At the r²SCAN+rVV10 level, LiMgBr3 (space group C2/m, No. 12) shows a mean Bader basin volume (Li) of 3.9 Å³, a mean Bader basin volume (Mg) of 5.9 Å³ and a mean Bader basin volume (Br) of 37.0 Å³.